DFT results

Within r²SCAN+rVV10, Yb₃GeO [Pnma, orthorhombic] is found to have a net moment of 0.00 μB/formula unit.
thorianite (ThO₂) was studied in r²SCAN+rVV10, where its net moment equals 0.00 μB/formula unit.
MgZr₃N₄ [P6₃/mmc, hexagonal] was studied in DFT (PBEsol), where its net moment equals 0.00 μB/formula unit.
Na₂HgSe₂ [I4/mmm, tetragonal] was studied in DFT (r2SCAN), where its net moment equals 0.00 μB/formula unit.
Within DFT (r2SCAN), CoCu₂In₂ [P3m1, trigonal] (remark: another spin order may be lower) is found to have a net moment of 1.46 μB/formula unit.
Lu₄NH₄ [P3̄m1, trigonal] was studied in r²SCAN+rVV10, where its net moment equals 0.00 μB/formula unit.
Within r²SCAN+rVV10, InGaS3 [Cmc21] is found to have a net moment of 0.00 μB/formula unit.
CaMgBi2 [P4/nmm] was studied in DFT (r2SCAN), where its net moment equals 0.00 μB/formula unit.
Within r²SCAN+U, YMg₃₀VO₃₂ [P4/mmm, tetragonal] is found to have a net moment of 3.05 μB/formula unit.
Within r²SCAN+U+rVV10, WMoBr6 [P-62m] is found to have a net moment of 0.00 μB/formula unit.
Within DFT (r2SCAN), Tl₃Ba₇F₂₃ [P3̄, trigonal] is found to have a net moment of 0.00 μB/formula unit.
Within rev-vdW-DF2, WV₂S₂Se₄ [P3m1, trigonal] (remark: other calculations of this phase find no net moment) is found to have a net moment of 1.69 μB/formula unit.
α-BaCu₂S₂ was studied in DFT (r2SCAN), where its net moment equals 0.00 μB/formula unit.
Within hybrid DFT (HSE06), SrFe₂O₆ [P3̄1m, trigonal] (remark: not the ground state) is found to have a net moment of 6.00 μB/formula unit.
Ir₄Si₅ [P4̄c2, tetragonal] was studied in r²SCAN+rVV10, where its net moment equals 0.00 μB/formula unit.
Within r²SCAN+rVV10, BaCdSbF [P4/nmm, tetragonal] is found to have a net moment of 0.00 μB/formula unit.
Within DFT (r2SCAN), LiFeF₄ [Pnc2, orthorhombic] is found to have a net moment of 0.00 μB/formula unit.
La₂NiGe [Amm2, orthorhombic] was studied in DFT (r2SCAN), where its net moment equals 0.00 μB/formula unit.
Within DFT (LDA), CaIr₂O₆ [P3̄1m, trigonal] (remark: other calculations of this phase find no net moment) is found to have a net moment of 1.95 μB/formula unit.
Within r²SCAN+U, Rb₃Mn₂Pd₂F₁₂ [Pmm2, orthorhombic] is found to have a net moment of 0.00 μB/formula unit.
CsScCrCl6 [C2] was studied in r²SCAN+U+rVV10, where its net moment equals 4.00 μB/formula unit.
TlCoTaS₃ [P2₁/m, monoclinic] was studied in DFT (r2SCAN), where its net moment equals 1.22 μB/formula unit.
Within DFT (r2SCAN), Na4Cu2Hg5S8 [C2/m] is found to have a net moment of 0.00 μB/formula unit.
Ba₂TiFeO₆ [P4/mmm, tetragonal] was studied in WC, where its net moment equals 3.47 μB/formula unit.
La2Ni7 [P63/mmc] was studied in DFT (r2SCAN) (remark: the magnetic order is undecided), where its net moment equals 1.34 μB/formula unit.
Co₂Pd [P6̄m2, hexagonal] was studied in PW91 (remark: another spin order may be lower), where its net moment equals 3.77 μB/formula unit.
Within r²SCAN+rVV10, BeGaAlTe₄ [I4̄, tetragonal] is found to have a net moment of 0.00 μB/formula unit.
Within PBE+U, EuPt₂C [P6₂22, hexagonal] (remark: another spin order may be lower) is found to have a net moment of 7.00 μB/formula unit.
Li2O [P-62m] was studied in DFT (r2SCAN), where its net moment equals 0.00 μB/formula unit.
MnTi2Br6 [C2/m] was studied in r²SCAN+U+rVV10, where its net moment equals 0.00 μB/formula unit.
Within r²SCAN+rVV10, PaTe [Pm3̄m, cubic] (remark: the magnetic order is undecided) is found to have a net moment of 1.57 μB/formula unit.
NaCaO(OH) [P2₁, monoclinic] was studied in r²SCAN+rVV10, where its net moment equals 0.00 μB/formula unit.